Simulation summary

Calculations on NbRh in Cmmm with r²SCAN+D3(BJ) yield a cell volume V (8 atoms) of 124.0 Å³.
Calculations on NaAgTe in Cmme with PBEsol+D3(BJ) (remark: doubtful: it relaxed to a cell whose proportions differ from the given one's by over 8%) yield a cell volume V (12 atoms) of 326.4 Å³.
With DFT-PBEsol, we obtain for Al4PN3 in P-43m a cell volume V (8 atoms) of 101.5 Å³.
Calculations on Na3Cu3P2Se2S6 in P1 with DFT-r2SCAN yield a cell volume V (16 atoms) of 334.8 Å³.
Calculations on RuTaO₄ in Cmmm with MACE-MPA-0 (machine-learned potential) yield a cell volume V (12 atoms) of 139.5 Å³.
Calculations on MgRe₂N₄ in P2 with DFT-r2SCAN yield a cell volume V (Z = 2) of 153.6 Å³.
With DFT-r2SCAN, we obtain for mercury telluride in F4̄3m a cell volume V (Z = 4) of 284.0 Å³ and a volume per atom of 35.50 Å³.
With MACE-MPA-0 (machine-learned potential), we obtain for Na₂Co₂TeO₆ in C2/m (remark: doubtful: the cells may differ in a second way, such as a distortion that only some of them made, so their differences needn't come from the stated change) a cell volume V (22 atoms) of 279.8 Å³.
Calculations on ZnGa₂STe₂Se in P1 with rev-vdW-DF2 yield a cell volume V of 189.9 Å³, a number of atoms in the cell of 7 and a volume per atom of 27.13 Å³.
With rVV10, we obtain for alpha-P4S3 in Pnma a cell volume V of 1367 Å³ and a number of formula units Z of 8.
Calculations on TbCuW₂O₈ in P1̄ with DFT-r2SCAN yield a cell volume V (Z = 2) of 296.6 Å³ and a volume per atom of 12.36 Å³.
Calculations on SrSnF₄ in P4/nmm with r²SCAN+rVV10 yield a cell volume V (12 atoms) of 183.8 Å³.